tetragonal Al2ZnNb (P4/mmm); DFT-r2SCAN; closest Nb–Al contact distance 2.77 Å; closest Zn–Al contact distance 2.77 Å
rhombohedral Al3AgCs2F12 (R-3m); DFT-r2SCAN; closest Al–F contact distance 1.76 Å; closest Ag–F contact distance 2.46 Å; closest Cs–F contact distance 2.99 Å
cubic SnIrTa6 (Pm-3); DFT-r2SCAN; minimum Ta–Ta interatomic distance 2.56 Å; closest Ta–Ir contact distance 2.90 Å; closest Ta–Sn contact distance 2.93 Å
rhombohedral CdMg3I8 (R-3m); r2SCAN+rVV10; closest Mg–I contact distance 2.93 Å; closest Cd–I contact distance 2.98 Å